Compound & Symmetry & Case & Theory & Vibrational entropy at 800 K from SCPH with an r2SCAN-corrected machine-learning potential [J/(mol K)] & σ^A (800 K, SCPH, r2SCAN-corrected MLIP, no zero-point motion) \\
\hline
rhombohedral LaGaO3 & No. 167 & temperature: 800 & self-consistent phonons (a learned potential corrected by r²SCAN, on DFT's structure as the potential relaxed it when warm) & 219.5 & 0.34 \\